{"compound": "MgIn2Se4", "space_group": "I-4", "method": "DFT (r2SCAN)", "volume of the conventional unit cell (14 atoms) [Å³]": 404.1}
{"compound": "Cs2ZrW3O12", "space_group": "C2, no. 5", "method": "r²SCAN+rVV10", "volume of the conventional unit cell [Å³]": 571.0, "number of atoms in the cell": 36}
{"compound": "RbSrTaS4", "space_group": "P21/m, no. 11", "method": "r²SCAN+rVV10", "volume of the conventional unit cell (Z = 2) [Å³]": 410.2}
{"compound": "Co3ZnSn2", "space_group": "P6/mmm, no. 191", "method": "DFT (r2SCAN)", "volume of the conventional unit cell [Å³]": 99.24, "number of atoms in the cell": 6, "volume per atom [Å³]": 16.54}
{"compound": "Ta2CoRu5", "space_group": "I4/mmm, no. 139", "method": "DFT (LDA)", "volume of the conventional unit cell (16 atoms) [Å³]": 219.0}
{"compound": "NiCo2S4", "space_group": "Fd-3m, no. 227", "method": "PET-OMat-S (machine-learned potential)", "volume of the conventional unit cell [Å³]": 814.5, "number of atoms in the cell": 56}
{"compound": "Rb2AgBrF3", "space_group": "Amm2, no. 38", "method": "DFT (r2SCAN)", "volume of the conventional unit cell [Å³]": 325.2, "number of atoms in the cell": 14}
{"compound": "In2TiF6", "space_group": "C2/m, no. 12", "method": "optB88-vdW", "remark": "doubtful: it relaxed to a cell whose proportions differ from the given one's by over 8%", "volume of the conventional unit cell [Å³]": 312.7, "number of atoms in the cell": 18}
{"compound": "PbSi3", "space_group": "C2/m, no. 12", "method": "PET-MAD-S 1.6 (machine-learned potential)", "volume of the conventional unit cell (Z = 4) [Å³]": 390.6}
{"compound": "HfFe2C", "space_group": "Fm-3m, no. 225", "method": "MACE-MPA-0 (machine-learned potential)", "volume of the conventional unit cell (Z = 4) [Å³]": 181.1}
{"compound": "MnP-type RhGe", "method": "DFT (r2SCAN)", "volume of the conventional unit cell (Z = 4) [Å³]": 121.0}
{"compound": "AlPSiS", "space_group": "P3m1", "method": "rev-vdW-DF2", "volume of the conventional unit cell [Å³]": 85.02, "number of atoms in the cell": 4, "volume per atom [Å³]": 21.26}
{"compound": "Al2Ti2GeO9", "space_group": "C2/c, no. 15", "method": "DFT (r2SCAN)", "volume of the conventional unit cell (56 atoms) [Å³]": 535.9}
{"compound": "SrCd2SbAs", "space_group": "P21/m, no. 11", "method": "r²SCAN+rVV10", "volume of the conventional unit cell (Z = 2) [Å³]": 277.5}
{"compound": "C10H6S2", "space_group": "P-1, no. 2", "method": "rVV10", "volume of the conventional unit cell (36 atoms) [Å³]": 399.9}
{"compound": "TlVSbI6", "space_group": "P312, no. 149", "method": "r²SCAN+U+rVV10", "volume of the conventional unit cell (9 atoms) [Å³]": 365.8}